DFT results

ordered BaZn<sub>2</sub>Sn<sub>0.5</sub>Ge<sub>1.5</sub> in P-4m2
functional: r2SCAN
interband ε2 (3 eV): 20
interband ε2 (5 eV): 6.6

Sn<sub>2</sub>AuPtSr in P4/nmm
functional: r2SCAN
interband ε2 (0.5 eV): 48
interband ε2 (0.75 eV): 32
interband ε2 (1 eV): 22
interband ε2 (1.25 eV): 20
interband ε2 (1.5 eV): 20
interband ε2 (2 eV): 16

GaIn<sub>6</sub>Ca in P4/mmm
functional: r2SCAN
interband ε2 (0.5 eV): 148
interband ε2 (0.75 eV): 91
interband ε2 (1 eV): 63
interband ε2 (1.25 eV): 62
interband ε2 (1.5 eV): 42
interband ε2 (2 eV): 17

MnEuSrO<sub>4</sub> in I4mm
functional: r²SCAN+U
interband ε2 (0.5 eV): 0.79
interband ε2 (0.75 eV): 0.77
interband ε2 (1 eV): 1.8
interband ε2 (1.25 eV): 1.9
interband ε2 (1.5 eV): 1.8
interband ε2 (2 eV): 0.98

Al<sub>2</sub>Ga<sub>3</sub>Sc<sub>3</sub> in Cmcm
functional: r2SCAN
interband ε2 (3 eV): 14
interband ε2 (5 eV): 12

Ga<sub>2</sub>RhMn in P4/mmm
functional: r2SCAN
interband ε2 (0.5 eV): 25
interband ε2 (0.75 eV): 24
interband ε2 (1 eV): 22
interband ε2 (1.25 eV): 19
interband ε2 (1.5 eV): 17
interband ε2 (2 eV): 14

Ga<sub>3</sub>Sr<sub>2</sub>Ba<sub>2</sub> in C2/m
functional: r2SCAN
interband ε2 (3 eV): 6.3
interband ε2 (5 eV): 3.5

Ag<sub>3</sub>Ca<sub>3</sub>P in Cmcm
functional: r2SCAN
interband ε2 (0.5 eV): 25
interband ε2 (0.75 eV): 27
interband ε2 (1 eV): 22
interband ε2 (1.25 eV): 18
interband ε2 (1.5 eV): 15
interband ε2 (2 eV): 14

SnLa<sub>4</sub>Sb<sub>2</sub>Te in I-4m2
functional: r²SCAN+rVV10
interband ε2 (0.5 eV): 30
interband ε2 (0.75 eV): 17
interband ε2 (1 eV): 12
interband ε2 (1.25 eV): 11
interband ε2 (1.5 eV): 10
interband ε2 (2 eV): 9.7

GaInAu<sub>2</sub>Sr in P4/nmm
functional: r2SCAN
interband ε2 (3 eV): 5.1
interband ε2 (5 eV): 5.7

PtTiSi in P2<sub>1</sub>/m
functional: r2SCAN
interband ε2 (0.5 eV): 30
interband ε2 (0.75 eV): 28
interband ε2 (1 eV): 24
interband ε2 (1.25 eV): 28
interband ε2 (1.5 eV): 29
interband ε2 (2 eV): 26

Pd7Cu4Ga in P-3m1
functional: r2SCAN
interband ε2 (0.5 eV): 76
interband ε2 (0.75 eV): 45
interband ε2 (1 eV): 35
interband ε2 (1.25 eV): 29
interband ε2 (1.5 eV): 25
interband ε2 (2 eV): 16

PtRuFeNb in Pmmm
functional: r2SCAN
interband ε2 (0.5 eV): 28
interband ε2 (0.75 eV): 28
interband ε2 (1 eV): 31
interband ε2 (1.25 eV): 33
interband ε2 (1.5 eV): 38
interband ε2 (2 eV): 41

Y2Pd3AlSi4 in P-4m2
functional: r2SCAN
interband ε2 (3 eV): 13
interband ε2 (5 eV): 8.2

Au<sub>4</sub>Pd<sub>3</sub>Mg<sub>2</sub> in C2/m
functional: r2SCAN
interband ε2 (3 eV): 9.0
interband ε2 (5 eV): 4.6

Ga<sub>2</sub>RuTh in P2<sub>1</sub>/m
functional: r2SCAN
interband ε2 (0.5 eV): 46
interband ε2 (0.75 eV): 34
interband ε2 (1 eV): 26
interband ε2 (1.25 eV): 23
interband ε2 (1.5 eV): 26
interband ε2 (2 eV): 26

LaCa<sub>2</sub>SrSe<sub>4</sub> in P2/m
functional: r²SCAN+rVV10
interband ε2 (3 eV): 0.28
interband ε2 (5 eV): 7.0

Ta<sub>9</sub>Rh<sub>2</sub>S<sub>6</sub> in P-62m
functional: r2SCAN
interband ε2 (0.5 eV): 29
interband ε2 (0.75 eV): 30
interband ε2 (1 eV): 26
interband ε2 (1.25 eV): 23
interband ε2 (1.5 eV): 22
interband ε2 (2 eV): 20

In<sub>3</sub>Zr<sub>5</sub>Se in P6<sub>3</sub>/mcm
functional: r2SCAN
interband ε2 (3 eV): 12
interband ε2 (5 eV): 9.8

ZnAuNiNb in P4mm
functional: r2SCAN
interband ε2 (3 eV): 16
interband ε2 (5 eV): 9.5

Ga<sub>2</sub>Au<sub>3</sub>Ca<sub>3</sub> in Cmcm
functional: r2SCAN
interband ε2 (3 eV): 7.4
interband ε2 (5 eV): 5.8

GaTi<sub>6</sub>As<sub>2</sub> in P-62m
functional: r2SCAN
interband ε2 (3 eV): 17
interband ε2 (5 eV): 8.5

La<sub>8</sub>GeAs<sub>3</sub>Se<sub>4</sub> in R-3m
functional: r²SCAN+rVV10
interband ε2 (0.5 eV): 1.4
interband ε2 (0.75 eV): 0.60
interband ε2 (1 eV): 0.42
interband ε2 (1.25 eV): 1.4
interband ε2 (1.5 eV): 3.9
interband ε2 (2 eV): 3.6

Ir<sub>3</sub>Fe in I4/mmm
functional: r2SCAN
interband ε2 (3 eV): 23
interband ε2 (5 eV): 8.5

Zn<sub>2</sub>Pd<sub>8</sub>Si in Immm
functional: r2SCAN
interband ε2 (3 eV): 10
interband ε2 (5 eV): 5.2

Ru<sub>4</sub>ScB<sub>4</sub> in I4<sub>1</sub>/acd
functional: r2SCAN
interband ε2 (0.5 eV): 32
interband ε2 (0.75 eV): 19
interband ε2 (1 eV): 36
interband ε2 (1.25 eV): 34
interband ε2 (1.5 eV): 31
interband ε2 (2 eV): 28

Al<sub>5</sub>Cu<sub>7</sub>Hf in Imm2
functional: r2SCAN
interband ε2 (3 eV): 14
interband ε2 (5 eV): 8.4

SnPd<sub>6</sub>TeS in I4mm
functional: r2SCAN
interband ε2 (0.5 eV): 61
interband ε2 (0.75 eV): 41
interband ε2 (1 eV): 51
interband ε2 (1.25 eV): 33
interband ε2 (1.5 eV): 30
interband ε2 (2 eV): 19

Ru<sub>5</sub>Hf<sub>4</sub>Y in P4/mmm
functional: r2SCAN
interband ε2 (3 eV): 16
interband ε2 (5 eV): 12

ZnHf<sub>4</sub> in I4/mmm
functional: r2SCAN
interband ε2 (0.5 eV): 47
interband ε2 (0.75 eV): 40
interband ε2 (1 eV): 38
interband ε2 (1.25 eV): 30
interband ε2 (1.5 eV): 24
interband ε2 (2 eV): 17

ZnRu<sub>4</sub>Zr<sub>3</sub> in R-3m
functional: r2SCAN
interband ε2 (0.5 eV): 74
interband ε2 (0.75 eV): 54
interband ε2 (1 eV): 25
interband ε2 (1.25 eV): 23
interband ε2 (1.5 eV): 19
interband ε2 (2 eV): 20

Sc2MgIr4Ga in P4/mmm
functional: r2SCAN
interband ε2 (3 eV): 12
interband ε2 (5 eV): 16